First-principles data

tetragonal CsCu2NbSe2S2 (space group P-4, no. 81); r²SCAN+rVV10; conventional cell volume (Z = 4): 968.6 Å³
trigonal PbEuTeO6 (space group P312, no. 149); r²SCAN; conventional cell volume (9 atoms): 133.7 Å³
AuSn8Sb (space group C222); GGA-PBE; conventional cell volume: 566.5 Å³; number of atoms in the cell: 20; volume per atom: 28.33 Å³
tetragonal Sr2NiTaO6 (space group I4/m, no. 87); r²SCAN; conventional cell volume: 240.0 Å³; number of formula units Z: 2; volume per atom: 12.00 Å³
rhombohedral ScAsO3 (space group R3m, no. 160); r²SCAN; conventional cell volume (hexagonal axes, Z = 3): 217.9 Å³
BaMn2Bi2 (space group I4/mmm); SevenNet-l3i5 (machine-learned potential); conventional cell volume (10 atoms): 294.2 Å³
triclinic C7H3Cl2NO (space group P-1, no. 2); r²SCAN+rVV10; conventional cell volume: 702.8 Å³; number of atoms in the cell: 56
tetragonal HfPd2In (space group P4/mmm, no. 123); GGA-PBEsol; conventional cell volume (Z = 1): 69.17 Å³; volume per atom: 17.29 Å³
Mg2Ni3P (space group R-3m); GGA-PBE; conventional cell volume (hexagonal axes): 233.9 Å³; number of atoms in the cell: 18; volume per atom: 12.99 Å³
cubic WSe3 (tungsten triselenide) (space group Im-3, no. 204); HSE; conventional cell volume: 697.7 Å³; number of formula units Z: 8; volume per atom: 21.80 Å³
Pd5CoGe3 (space group Amm2); r²SCAN; conventional cell volume (Z = 2): 261.5 Å³
monoclinic Rb4As2Se5 (space group Cm, no. 8); r²SCAN+rVV10; conventional cell volume (Z = 2): 802.6 Å³
Si5P6O25 (space group R-3); GGA-PBE; conventional cell volume (hexagonal axes, Z = 3): 1345 Å³
triclinic C8H24N6NiO4 (space group P-1, no. 2); r²SCAN+rVV10; conventional cell volume: 338.0 Å³; number of atoms in the cell: 43
rhombohedral LuAc3Te6 (space group R-3c, no. 167); r²SCAN+rVV10; conventional cell volume (hexagonal axes, 60 atoms): 2113 Å³
PbCdTe2 (space group Cm); rev-vdW-DF2; conventional cell volume: 257.4 Å³; number of atoms in the cell: 8
monoclinic TaCl3Br (space group C2/m, no. 12); rev-vdW-DF2; conventional cell volume: 510.4 Å³; number of atoms in the cell: 20
Cd2AlAsS2 (space group R3m); r²SCAN+rVV10; conventional cell volume (hexagonal axes): 433.1 Å³; number of formula units Z: 3
monoclinic InZnAs2 (space group P2/m, no. 10); GGA-PBEsol; conventional cell volume (Z = 1): 83.12 Å³
trigonal MnNbAs2 (space group P-3m1, no. 164); MACE-MPA-0 (machine-learned potential); conventional cell volume (Z = 1): 67.79 Å³; volume per atom: 16.95 Å³
hexagonal Sm2NiP2 (space group P6_3/mmc, no. 194); r²SCAN; conventional cell volume (10 atoms): 202.6 Å³
tetragonal Ca2Zn5Si3 (space group P4mm, no. 99); r²SCAN; conventional cell volume (10 atoms): 178.4 Å³; volume per atom: 17.84 Å³
tetragonal Y6Zn2Al3In (space group I4mm, no. 107); GGA-PBEsol; conventional cell volume: 549.4 Å³; number of formula units Z: 2
orthorhombic CdAlGeAs3 (space group P222_1, no. 17); r²SCAN+rVV10; conventional cell volume (Z = 12): 1739 Å³